SrCaAsCl in No. 47; rev-vdW-DF2; unit cell volume 114.7 Å³; number of formula units Z 1
Ga$_3$P$_2$As in No. 9; PBE; unit cell volume (Z = 4) 531.5 Å³; volume per atom 22.15 Å³
MnPS$_4$ in No. 11; r²SCAN+rVV10; unit cell volume 253.1 Å³; number of formula units Z 2
NaK$_2$AlF$_6$ (sodium potassium aluminum fluoride) in No. 225; WC; unit cell volume (Z = 4) 540.5 Å³